Crystal	Symmetry	Theory	Remark	Result
GeRu	Pm-3m, cubic	r2SCAN	-	magnetic moment per formula unit 0.00 μB
In2SSn	I-42d, tetragonal	HSE06	-	total magnetic moment per formula unit 0.00 μB
FeSn2Ta6	P-62m, hexagonal	r2SCAN	-	net moment 0.00 μB/formula unit
CuGe2HgLi4	P-4m2, tetragonal	r²SCAN+rVV10	-	magnetic moment per formula unit 0.00 μB
Gd4Sc4W3MoO24	P1	r2SCAN	the magnetic order is undecided	net moment 0.00 μB/formula unit
BaSrFe4P3Br3	Amm2	LDA	another spin order may be lower	total spin moment 9.28 μB per formula unit
K3Cr2P3S12	P21/c	r²SCAN+rVV10	-	net moment per formula unit 0.00 μB
scandium monoxide	P6_3/mmc, hexagonal	PBEsol	-	net magnetic moment per formula unit 0.00 μB
Ti2SnO6	C2/m	r2SCAN	-	magnetic moment per formula unit 0.00 μB
SbTl3	R-3c, rhombohedral	r2SCAN	-	total spin moment 0.00 μB/formula unit
MnPd3	P6_3/mmc, hexagonal	r2SCAN	-	net magnetic moment 5.06 μB/formula unit
Ir4NiRh5	P4/mmm, tetragonal	PBEsol	-	net magnetic moment per formula unit 0.00 μB
Pt3Se2Te6V	P3m1, trigonal	rVV10	another spin order may be lower	magnetic moment per formula unit 1.41 μB
lead magnesium tungstate	Pnnm, orthorhombic	r2SCAN	-	magnetic moment 0.00 μB/formula unit
iron monoboride	Pnma, orthorhombic	WC	-	magnetic moment 1.10 μB per formula unit
HfNbO8Ti2	Cmmm, orthorhombic	PBE	another spin order may be lower	total spin moment 0.87 μB per formula unit